The Ti–Zr antisite pair in Ti2ZrN (space group No. 65) (charge: 0) was studied in DFT (r2SCAN), where its antisite pair formation energy (nearby sites) equals 0.66 eV.

Au2Sr4BaO8 (space group No. 139) was studied in DFT (r2SCAN), where its 5p orbital population per Ba atom (occupied states) equals 5.8, its occupied Ba 5p band center relative to the valence band maximum equals -11.13 eV, its 5d orbital population per Au atom (occupied states) equals 8.8, its occupied Au 5d band center relative to the valence band maximum equals -4.13 eV, its 2p orbital population per O atom (occupied states) equals 5.2 and its occupied O 2p band center relative to the valence band maximum equals -2.00 eV.

Within hybrid DFT (HSE06), N substituting for Se in YPSe3S (space group No. 2) (crystallographic site 2i, (x, y, z) = (0.12, 0.53, 0.77)) (remark: further charges may be stable) is found to have a (1+/1−) thermodynamic transition level above the valence band edge of 0.57 eV and a (1+/1−) thermodynamic transition level below the conduction band edge of 1.58 eV.

Ca substituting for Ga neighboring Ca substituting for Ga in wurtzite GaN was studied in DFT (r2SCAN), where its ΔE relative to the closest pair (lowest found, q = -2, d = 4.5 Å) equals -0.30 eV.

PdBaSb3 (space group No. 63) was studied in r2SCAN+rVV10, where its ρλ product along the least favorable axis equals 97.8 ×10⁻¹⁶ Ω m².

Within hybrid DFT (HSE06), YPO2S (space group No. 156) is found to have a theoretical band-gap energy of 3.2 eV.

GaFe4Y4 (space group No. 12) was studied in DFT (r2SCAN), where its mass per unit volume equals 5.77 g/cc.

Within DFT (r2SCAN), La12In3Sn (space group P4/mmm) is found to have an avg. Bader charge (La) of 0.59 e, an avg. Bader charge (In) of -1.75 e and an avg. Bader charge (Sn) of -1.85 e.

C14H10MnN6O4 (space group Cc) was studied in r2SCAN+rVV10, where its NN N–H separation equals 1.04 Å, its NN C–H separation equals 1.08 Å, its NN C–O separation equals 1.24 Å, its smallest nitrogen–nitrogen separation d_min equals 1.31 Å, its NN C–N separation equals 1.36 Å and its NN Mn–N separation equals 2.18 Å.

A (100) slab of Bi5Se8 (space group No. 216) was studied in r2SCAN+rVV10, where its work function φ equals 5.4 eV.

Co(VO)2(PO4)2·4H2O (space group P-1) (at 300 K) was studied in r2SCAN+U, where its 50% quantile of the κ_L-weighted phonon frequency distribution for a 100 nm grain size equals 105 cm^-1 and its 90% quantile of the κ_L-weighted phonon frequency distribution for a 100 nm grain size equals 333 cm^-1.

Pt4Ni3Nb2 (space group No. 12) was studied in DFT (r2SCAN), where its 4d orbital population per Nb atom (occupied states) equals 4.2, its normalized first moment of the occupied Nb 4d projected density of states about E_F equals -3.27 eV, its 3d orbital population per Ni atom (occupied states) equals 8.8, its normalized first moment of the occupied Ni 3d projected density of states about E_F equals -1.59 eV, its 5d orbital population per Pt atom (occupied states) equals 8.9 and its normalized first moment of the occupied Pt 5d projected density of states about E_F equals -3.98 eV.

MgB2O4 (space group No. 14) was studied in hybrid DFT (HSE06), where its theoretical band-gap energy equals 8.1 eV.

Pd6NiTa2 (space group No. 136) was studied in DFT (r2SCAN), where its electric field gradient V_zz at Ta equals 2.48 ×10²¹ V/m², its η of the EFG at Ta equals 0.23, its absolute value of eQV_zz/h at the tantalum nucleus equals 190 MHz, its highest Ta NQR frequency equals 40.6 MHz, its electric field gradient V_zz at Ni equals -6.03 ×10²¹ V/m² and its η of the EFG at Ni equals 0.23.

WYN3 (space group No. 33) was studied in DFT (r2SCAN), where its formation energy per atom equals -1.2 eV atom⁻¹.

Within hybrid DFT (HSE06), CeIr2 (space group Fd-3m) is found to have a formation energy per atom of -0.8 eV atom⁻¹.

Within TASK, Cr2SmSi2 (space group No. 139) (remark: doubtful) is found to have a spin polarization P close to the Fermi level of 77.90 %.

amorphous Sb38Ge27S35 was studied in r2SCAN+rVV10 (remark: a learned potential made the glass), where its mass density ρ_m equals 4.682 g/cc, its Young's modulus of elasticity equals 30.407 GPa, its mean coordination equals 2.947, its avg. bond length equals 2.556 Å and its energy of formation equals -0.057 eV atom⁻¹.

Ga3In2Mg8 (space group No. 65) was studied in DFT (r2SCAN), where its indium 5s density of states at the Fermi energy per eV per indium atom equals 0.043, its indium 5p density of states at the Fermi energy per eV per indium atom equals 0.99, its gallium 4s density of states at the Fermi energy per eV per gallium atom equals 0.11 and its gallium 4p density of states at the Fermi energy per eV per gallium atom equals 0.61.

LuNaRb2Br6 (space group No. 225) was studied in r2SCAN+rVV10, where its energy above the convex hull equals 20 meV per atom, its cohesive energy (E_coh) equals 3.64 eV atom⁻¹ and its mass per unit volume equals 4.19 g/cc.

Within DFT (r2SCAN), Ga5Ag5Ba2 (space group No. 38) is found to have a reflectivity (450 nm) of 58 %, a reflectivity (550 nm) of 59 %, a reflectivity (633 nm) of 61 % and a reflectivity (650 nm) of 61 %.

single-layer palladium disulfide supported on tantalum(110) was studied in r2SCAN+rVV10 with HSE06 band edges (remark: the sheet didn't stay whole; this method failed a lab check: a barrier's change between two contacts, against spectra), where its φ_Bn equals 1.325 eV and its φ_Bp equals 0.912 eV.

gamma-TaON was studied in DFT (r2SCAN), where its Fröhlich polaron constant α of conduction electrons equals 1.77, its binding energy of the electron polaron equals 159 meV and its mean energy of the longitudinal polar phonons equals 88 meV.

Within DFT (r2SCAN), Ca2BiO2(AsO4) (space group Cmc21) is found to have a highest thickness-shear piezoelectric coupling K² of 1.2 %, a largest effective e_31 of a substrate-clamped film of 0.52 C m⁻² and a maximum piezoelectric energy-harvesting figure of merit (FOM) of 2.0 GPa.